Computed values

CFe2SnV [P4/mmm] by DFT (r2SCAN) (remark: not the ground state) => unit cell volume (5 atoms) 62.49 Å³
Ni2InBi3 [P42/mcm] by DFT (PBEsol) => unit cell volume (Z = 2) 269.8 Å³, volume per atom 22.48 Å³
3R β-In2Se3 by DFT-LDA => volume of the conventional unit cell (hexagonal axes) 360.6 Å³, number of formula units Z 3
BaNa3P3Sr2 [Amm2] by DFT (PBEsol) => volume of the conventional unit cell (18 atoms) 461.4 Å³, volume per atom 25.63 Å³
CdLu2N8O24 [I-4] by hybrid DFT (HSE06) => unit cell volume 1296 Å³, number of formula units Z 2
Ge3Y [Cmcm] by DFT-LDA => unit cell volume 311.5 Å³, number of atoms in the cell 16
Cu2HgPbSSe3 [Cm] by DFT (r2SCAN) => unit-cell volume (Z = 2) 394.7 Å³, volume per atom 24.67 Å³
O4PbU [Pbcm] by hybrid DFT (HSE06) => volume of the unit cell 367.9 Å³, number of formula units Z 4, volume per atom 15.33 Å³